crystal; symmetry; system; method; remark; E_form [eV/atom]; expt.
Sr14Sn3P12; R3; -; r2SCAN+rVV10; -; -1.18; -
alpha-quartz SiO2; P3121; -; DFT (PBEsol); -; -2.88; formation enthalpy = -910.94 kJ/mol (alpha, 298 K)
rhombohedral In4P3N; #160; -; PET-OMat-S (machine-learned potential); -; -0.05; -
orthorhombic ordered CuTe0.75S0.25; #31; -; r2SCAN meta-GGA; -; -0.10; -
cubic TiNbMn4; #216; -; DFT (PBEsol); -; -0.25; -
orthorhombic Cu6BiAsTe8; #38; -; DFT (PBEsol); -; -0.01; -
hexagonal MgP2; #194; spin polarisation off; optB86b-vdW; -; -0.07; -
trigonal PdNi2; #164; -; RPA@PBEsol; doubtful: it includes the strain energy of another functional's geometry; 0.02; -
cubic Sr4Ta3VO12; #229; -; r2SCAN+U; -; -3.25; -
BaSr2PbF8; I4/mmm; -; r2SCAN meta-GGA; -; -3.81; -
monoclinic Be2MnI8; #12; -; r2SCAN+U+rVV10; -; -0.47; -
monoclinic Ga2Sb2SeSTe4; #10; -; rev-vdW-DF2; doubtful: it includes the strain energy of another functional's geometry; -0.19; -
monoclinic ErYO2(SeO4); #14; -; r2SCAN+rVV10; -; -2.61; -
orthorhombic La2TaNb3Ru4; #21; -; BLYP; doubtful: it includes the strain energy of another functional's geometry; -0.35; -
triclinic CaGa2WTe6; #1; -; r2SCAN meta-GGA; -; -0.55; -
orthorhombic Li4Ba3Bi4; #71; -; r2SCAN meta-GGA; -; -0.95; -
Hf2MnFeIr2Al2; P-4m2; -; SCAN+rVV10; doubtful: it includes the strain energy of another functional's geometry; -0.81; -
CsRbNa2Se2; P4mm; -; RPA@r2SCAN; -; -1.34; -
tetragonal Re5RuAl7; #129; -; DFT (PBEsol); -; -0.38; -
tetragonal Ca2Pd4InSn3; #115; -; r2SCAN meta-GGA; -; -0.70; -
orthorhombic Rb2CaSe2; #72; -; r2SCAN+rVV10; -; -1.62; -
Be2ZnCdS4; Pc; -; HSE06 hybrid DFT; -; -1.01; -
tetragonal HfTi2Pt4Sb4; #121; -; PET-MAD-S 1.6 (machine-learned potential); -; -0.83; -
monoclinic LaY2BiTa2O12; #13; -; DFT (PBEsol); -; -2.89; -